Calculated properties

We ran HSE06 hybrid DFT on a S–C defect pair (S_O–C_O) in β-Ga2O3 (remark: C_O–S_O(+6) may not be converged; the host may rearrange around C_O–S_O(+6); shallow levels aren't counted) and found that its highest charge state in which the defect is stable is 6 e.
When belovite-type NaSr3Gd(PO4)3F is calculated with r2SCAN meta-GGA, the elastic stiffness C15 is 6.3 GPa.
When KNaPaCl6 (P-31c) is calculated with r2SCAN+rVV10, the spin splitting between the valence band edges is 3.21 eV and the energy of the other spin channel's band edge above the conduction band minimum is 0.33 eV.
When YZn2Ga3 (P-1) is calculated with r2SCAN meta-GGA, the ρλ along the worst axis is 30.5 ×10⁻¹⁶ Ω m².
We ran HSE06 hybrid DFT on the (011) surface of Y2Si2O7 (P21/m) (ending in O over O, from the bulk band edges) and found that its surface ionisation energy is 8.9 eV.
When C15H16AgN3O3S (P-1) is calculated with r2SCAN+rVV10 shifted to the HSE06 gap, the refractive index for 589 nm light polarised at an angle of 29° to the a-axis is 1.59, the real part of the refractive index at 589 nm with the electric field 48° off the b axis is 1.97 and the refractive index (589 nm, 27° from c) is 2.07.
When NaBr11 (P-1) is calculated with r2SCAN+rVV10, the distance between nearest bromine atoms is 2.38 Å and the distance between the nearest sodium and bromine atoms is 2.89 Å.
When Ca2Rh3ZnAs4 (P-4m2) is calculated with r2SCAN meta-GGA, the average volume of calcium atoms by Bader partitioning is 13.7 Å^3, the average volume of rhodium atoms by Bader partitioning is 20.0 Å^3, the average volume of zinc atoms by Bader partitioning is 14.2 Å^3 and the average volume of arsenic atoms by Bader partitioning is 20.4 Å^3.
We ran rVV10 on Hg2Te2Se3S (Cm) ((001) biaxial strain, ε∥ = +1.5%, ε⊥ = 0) and found that its total energy per atom referenced to zero strain is 3.770 meV/atom and its average in-plane stress (tensile positive) is 1.374 GPa.
When Ag2CuGeTe4 (I-4) is calculated with r2SCAN+rVV10, the distance between the nearest copper and tellurium atoms is 2.53 Å, the distance between the nearest germanium and tellurium atoms is 2.62 Å and the distance between the nearest silver and tellurium atoms is 2.73 Å.
We ran r2SCAN+rVV10 on Pa-3 PtP2(110) on P-4m2 HgCdTe2(100) [zincblende (110)] and found that its ideal work of separation is 0.88 J m⁻², its closest atomic contact across the interface is 2.47 Å and its interfacial dipole shift is 0.67 eV.
We ran r2SCAN+rVV10 on SrTh2Te5 (I4/mcm) and found that its G-modulus is 22 GPa and its Young's modulus of elasticity is 57 GPa.